First-principles data

Q: What does r2SCAN give for monoclinic MgSrP3O2N5 in P2_1/c?
A: The distance between the nearest phosphorus and oxygen atoms is 1.55 Å, the distance between the nearest phosphorus and nitrogen atoms is 1.62 Å, the distance between the nearest magnesium and oxygen atoms is 2.04 Å and the distance between the nearest strontium and oxygen atoms is 2.57 Å.

Task: estimate the r2SCAN result for monoclinic Hf4Sc2C3S3 in C2/c.
Answer: distance between the nearest hafnium and carbon atoms 2.28 Å, distance between the nearest scandium and carbon atoms 2.33 Å and distance between the nearest scandium and sulfur atoms 2.62 Å

Task: estimate the r2SCAN+rVV10 result for orthorhombic ReSnO4Cl in Pmn2_1.
Answer: distance between the nearest rhenium and oxygen atoms 1.71 Å, distance between the nearest tin and oxygen atoms 2.25 Å and distance between the nearest tin and chlorine atoms 2.59 Å

Task: estimate the r2SCAN result for tetragonal Ag3SbS4 in I-42m.
Answer: distance between the nearest antimony and sulfur atoms 2.38 Å and distance between the nearest silver and sulfur atoms 2.54 Å

Task: estimate the r2SCAN+rVV10 result for C14H12Br2O2 in P-1.
Answer: distance between the nearest carbon and hydrogen atoms 1.08 Å, distance between the nearest carbon and oxygen atoms 1.21 Å, smallest carbon–carbon separation d_min 1.37 Å and distance between the nearest carbon and bromine atoms 1.90 Å

Q: What does r2SCAN+rVV10 give for trigonal Mg2LiCs3Cl8 in P-3m1?
A: The distance between the nearest magnesium and chlorine atoms is 2.28 Å, the distance between the nearest lithium and chlorine atoms is 2.60 Å and the distance between the nearest cesium and chlorine atoms is 3.29 Å.

Q: What does r2SCAN give for cubic InMg2Y in F-43m?
A: The distance between the nearest magnesium and indium atoms is 3.15 Å, the smallest magnesium–magnesium separation d_min is 3.15 Å and the distance between the nearest yttrium and magnesium atoms is 3.15 Å.

Q: What does r2SCAN give for orthorhombic GaCaGe in Pnma?
A: The distance between the nearest gallium and germanium atoms is 2.59 Å and the distance between the nearest calcium and germanium atoms is 3.06 Å.

Q: What does r2SCAN give for Ra2MnZn2As2O2 in I4/mmm?
A: The distance between the nearest manganese and oxygen atoms is 2.13 Å, the distance between the nearest zinc and arsenic atoms is 2.57 Å and the distance between the nearest radium and oxygen atoms is 2.84 Å.

Task: estimate the r2SCAN result for orthorhombic Ga3PtSc4 in Pmm2.
Answer: smallest gallium–gallium separation d_min 2.63 Å, distance between the nearest platinum and gallium atoms 2.70 Å, distance between the nearest scandium and platinum atoms 2.74 Å and distance between the nearest scandium and gallium atoms 2.79 Å

Task: estimate the r2SCAN+rVV10 result for triclinic C9H10HoNO9 in P-1.
Answer: distance between the nearest hydrogen and oxygen atoms 0.97 Å, distance between the nearest nitrogen and hydrogen atoms 1.03 Å, distance between the nearest hydrogen and carbon atoms 1.08 Å, distance between the nearest carbon and oxygen atoms 1.24 Å, distance between the nearest nitrogen and carbon atoms 1.36 Å and smallest carbon–carbon separation d_min 1.37 Å

Task: estimate the r2SCAN result for hexagonal TiZr5 in P-62m.
Answer: smallest zirconium–zirconium separation d_min 3.06 Å and distance between the nearest zirconium and titanium atoms 3.08 Å